{"compound": "rhombohedral W2V3", "space_group": "R-3m", "method": "GGA-PBEsol", "volume of the unit cell (hexagonal axes) [Å³]": 209.9, "number of atoms in the cell": 15}
{"compound": "SiSn", "space_group": "R-3m", "method": "GFN1-xTB (tight binding)", "volume of the unit cell (hexagonal axes, 12 atoms) [Å³]": 317.8}
{"compound": "BaSr2PbO5", "space_group": "P-42m", "method": "MS1", "volume of the unit cell (9 atoms) [Å³]": 177.9}
{"compound": "orthorhombic LuSeO3Cl", "space_group": "Pnma", "method": "GGA-PBEsol", "volume of the unit cell [Å³]": 418.2, "number of formula units Z": 4}
{"compound": "tetragonal PtCo3", "space_group": "I4/mmm", "method": "r²SCAN", "volume of the unit cell (Z = 2) [Å³]": 97.20}
{"compound": "SrAu2O4", "space_group": "I41/a", "method": "GGA-PBE", "volume of the unit cell (28 atoms) [Å³]": 406.8}
{"compound": "monoclinic ScSe2", "space_group": "C2/m", "method": "PET-OMat-S (machine-learned potential)", "volume of the unit cell [Å³]": 258.9, "number of atoms in the cell": 12}
{"compound": "hexagonal GaAgY", "space_group": "P-62m", "method": "r²SCAN", "volume of the unit cell (9 atoms) [Å³]": 187.7}
{"compound": "hexagonal LuSeF", "space_group": "P6_3/mmc", "method": "PET-MAD-S 1.6 (machine-learned potential)", "volume of the unit cell (6 atoms) [Å³]": 104.9}
{"compound": "hexagonal MoTiS4", "space_group": "P-6m2", "method": "GFN1-xTB (tight binding)", "remark": "doubtful: it relaxed to a cell whose proportions differ from the given one's by over 8%", "volume of the unit cell (Z = 1) [Å³]": 105.7}
{"compound": "orthorhombic AlB3P2Sb2", "space_group": "Cmm2", "method": "HSE06", "volume of the unit cell (16 atoms) [Å³]": 269.7}
{"compound": "Pb3C2Ge", "space_group": "P3m1", "method": "PET-MAD-S 1.6 (machine-learned potential)", "volume of the unit cell (Z = 1) [Å³]": 137.8, "volume per atom [Å³]": 22.97}
{"compound": "MoAs", "space_group": "P63/mmc", "method": "WC", "volume of the unit cell (Z = 4) [Å³]": 129.4, "volume per atom [Å³]": 16.17}
{"compound": "monoclinic PtZrS4", "space_group": "C2/m", "method": "r2SCAN+D3(BJ)", "volume of the unit cell (12 atoms) [Å³]": 247.3}
{"compound": "hexagonal MnSc2SiN4", "space_group": "P-6m2", "method": "SevenNet-l3i5 (machine-learned potential)", "remark": "doubtful: it relaxed to a cell whose proportions differ from the given one's by over 8%", "volume of the unit cell [Å³]": 91.51, "number of formula units Z": 1, "volume per atom [Å³]": 11.44}
{"compound": "InAl3P3As", "space_group": "Pm", "method": "GFN1-xTB (tight binding)", "volume of the unit cell [Å³]": 180.8, "number of formula units Z": 1}